Q: What does r2SCAN+U give for the (111) facet of Ca₂VO₄ (Pbam) (outermost layer 2 O, subsurface CaO)?
A: The E − E_VBM of occupied surface states is 0.75 eV and the mean tensile surface stress (τ_11 + τ_22)/2 is -0.1 N/m.

Task: estimate the r2SCAN result for the (101̄0) facet of SrAl₂O₄ (P6₃) (outermost layer 2 O, subsurface O).
Answer: E − E_VBM of occupied surface states 1.09 eV, unoccupied surface-state depth (E_c − E_ss) 0.46 eV and mean tensile surface stress (τ_11 + τ_22)/2 -1.1 N/m

Task: estimate the r2SCAN result for the (100) facet of Ba(NO₃)Cl (Pnma) (outermost layer O, subsurface half a layer of N, 2 O, Cl and Ba).
Answer: E − E_VBM of occupied surface states 0.73 eV and mean tensile surface stress (τ_11 + τ_22)/2 0.4 N/m

Task: estimate the r2SCAN+U result for the (100) facet of Rb₂Ni(SeO₄)₂·6H₂O (P2₁/c) (outermost layer O, subsurface O and RbH₃).
Answer: E − E_VBM of occupied surface states 0.20 eV and mean tensile surface stress (τ_11 + τ_22)/2 0.3 N/m

Task: estimate the r2SCAN result for the (010) facet of RhAsS (Pca2₁) (outermost layer S, subsurface Rh).
Answer: E − E_VBM of occupied surface states 0.26 eV, unoccupied surface-state depth (E_c − E_ss) 0.28 eV and mean tensile surface stress (τ_11 + τ_22)/2 0.6 N/m

Q: What does r2SCAN give for the (121) facet of perovskite GdScO₃ (outermost layer O, subsurface 2 O, O and O)?
A: The E − E_VBM of occupied surface states is 0.41 eV and the mean tensile surface stress (τ_11 + τ_22)/2 is 0.8 N/m.

Task: estimate the r2SCAN+rVV10 result for the (101̄0) facet of K₆CoSe₄ (P6₃mc) (outermost layer K, subsurface 2 K).
Answer: E − E_VBM of occupied surface states 0.10 eV and mean tensile surface stress (τ_11 + τ_22)/2 0.0 N/m

Task: estimate the r2SCAN result for the (010) facet of NaNpO₂(CO₃) (Pmn2₁) (outermost layer NaO₂, subsurface O).
Answer: E − E_VBM of occupied surface states 0.36 eV, unoccupied surface-state depth (E_c − E_ss) 0.54 eV and mean tensile surface stress (τ_11 + τ_22)/2 -0.4 N/m

Task: estimate the r2SCAN result for the (100) facet of HfZrO₄ (Cmmm) (outermost layer O, subsurface HfZrO₂).
Answer: E − E_VBM of occupied surface states 0.17 eV, unoccupied surface-state depth (E_c − E_ss) 0.24 eV and mean tensile surface stress (τ_11 + τ_22)/2 1.2 N/m